{"formula": "MnRuZnGa intermetallic", "sg": "F-43m", "case": "spins parallel", "xc": "BEEF-vdW", "volume per atom [Å3/atom]": 14.0}